Calculated properties

Sc3ZrCo4 (P4/mmm) / r²SCAN / volume-specific absorption cross-section σ_abs/V of a small sphere in H₂O (400–700 nm): 10 μm²/μm³ / volume-specific absorption cross-section σ_abs/V of a small sphere in H₂O (700–1350 nm): 6.8 μm²/μm³
LaIrPO (P4/nmm) / r²SCAN / volume-specific absorption cross-section σ_abs/V of a small sphere in H₂O (400–700 nm): 11 μm²/μm³ / volume-specific absorption cross-section σ_abs/V of a small sphere in H₂O (700–1350 nm): 7.4 μm²/μm³
Rh5CuZn2B2 (P4/mbm) / r²SCAN / volume-specific absorption cross-section σ_abs/V of a small sphere in H₂O (400–700 nm): 18 μm²/μm³ / volume-specific absorption cross-section σ_abs/V of a small sphere in H₂O (700–1350 nm): 5.2 μm²/μm³
Ba2MgAl7 (P-4m2) / r²SCAN / volume-specific absorption cross-section σ_abs/V of a small sphere in H₂O (400–700 nm): 11 μm²/μm³ / volume-specific absorption cross-section σ_abs/V of a small sphere in H₂O (700–1350 nm): 4.7 μm²/μm³
EuGa4 (I4/mmm) / r²SCAN / volume-specific absorption cross-section σ_abs/V of a small sphere in H₂O (400–700 nm): 10 μm²/μm³ / volume-specific absorption cross-section σ_abs/V of a small sphere in H₂O (700–1350 nm): 4.4 μm²/μm³
Y2CoZn (P4/mmm) / r²SCAN / volume-specific absorption cross-section σ_abs/V of a small sphere in H₂O (400–700 nm): 17 μm²/μm³ / volume-specific absorption cross-section σ_abs/V of a small sphere in H₂O (700–1350 nm): 8.5 μm²/μm³
HfTiNbPd (P4mm) / r²SCAN / volume-specific absorption cross-section σ_abs/V of a small sphere in H₂O (400–700 nm): 16 μm²/μm³ / volume-specific absorption cross-section σ_abs/V of a small sphere in H₂O (700–1350 nm): 4.1 μm²/μm³
LaCuZn11 (C2/m) / r²SCAN / volume-specific absorption cross-section σ_abs/V of a small sphere in H₂O (400–700 nm): 10 μm²/μm³ / volume-specific absorption cross-section σ_abs/V of a small sphere in H₂O (700–1350 nm): 3.4 μm²/μm³
Ag3InGa3 (P63/mmc) / r²SCAN / volume-specific absorption cross-section σ_abs/V of a small sphere in H₂O (400–700 nm): 8.6 μm²/μm³ / volume-specific absorption cross-section σ_abs/V of a small sphere in H₂O (700–1350 nm): 1.6 μm²/μm³
Ca4Au2Bi5 (P2/m) / r2SCAN+rVV10 / volume-specific absorption cross-section σ_abs/V of a small sphere in H₂O (400–700 nm): 30 μm²/μm³ / volume-specific absorption cross-section σ_abs/V of a small sphere in H₂O (700–1350 nm): 3.4 μm²/μm³
ordered Ba0.5Sr0.5Cu (P-6m2) / r2SCAN+rVV10 / volume-specific absorption cross-section σ_abs/V of a small sphere in H₂O (400–700 nm): 39 μm²/μm³ / volume-specific absorption cross-section σ_abs/V of a small sphere in H₂O (700–1350 nm): 7.0 μm²/μm³
Zn11In3 (Immm) / r²SCAN / volume-specific absorption cross-section σ_abs/V of a small sphere in H₂O (400–700 nm): 4.1 μm²/μm³ / volume-specific absorption cross-section σ_abs/V of a small sphere in H₂O (700–1350 nm): 0.75 μm²/μm³
BaSr2Au2 (P4/mbm) / r²SCAN / volume-specific absorption cross-section σ_abs/V of a small sphere in H₂O (400–700 nm): 41 μm²/μm³ / volume-specific absorption cross-section σ_abs/V of a small sphere in H₂O (700–1350 nm): 6.6 μm²/μm³
Sc3RuGe3 (C2/m) / r²SCAN / volume-specific absorption cross-section σ_abs/V of a small sphere in H₂O (400–700 nm): 13 μm²/μm³ / volume-specific absorption cross-section σ_abs/V of a small sphere in H₂O (700–1350 nm): 7.1 μm²/μm³
Ti3AgC (Pm-3m) / r²SCAN / volume-specific absorption cross-section σ_abs/V of a small sphere in H₂O (400–700 nm): 14 μm²/μm³ / volume-specific absorption cross-section σ_abs/V of a small sphere in H₂O (700–1350 nm): 4.0 μm²/μm³
CoNi (C2/m) / r²SCAN / volume-specific absorption cross-section σ_abs/V of a small sphere in H₂O (400–700 nm): 12 μm²/μm³ / volume-specific absorption cross-section σ_abs/V of a small sphere in H₂O (700–1350 nm): 3.6 μm²/μm³